DFT results

hexagonal AuPSr (P-6m2, hexagonal) by PET-OMat-S (machine-learned potential) -> conventional cell volume (Z = 1) 71.27 Å³
tetragonal Hg₄SSe₂Te (I-42m, tetragonal) by PET-OMat-S (machine-learned potential) -> unit cell volume 499.8 Å³, number of formula units Z 2